First-principles data

Na₂CuBi₃ZrS₈ (C2/m, no. 12); DFT (PBEsol); unit-cell volume: 679.7 Å³; number of atoms in the cell: 30; volume per atom: 22.66 Å³
Ca-Zr-Mo compound CaZr₂Mo (P4/mmm, no. 123); PET-OMat-S (machine-learned potential); unit-cell volume: 100.5 Å³; number of formula units Z: 1
tin oxide SnO₂ (P6₂22, no. 180); rigid-ion Morse (force field); unit-cell volume (Z = 3): 216.3 Å³; volume per atom: 24.03 Å³
NaLiMg3Sn2 (C2/m); r2SCAN meta-GGA; unit-cell volume (Z = 4): 661.4 Å³; volume per atom: 23.62 Å³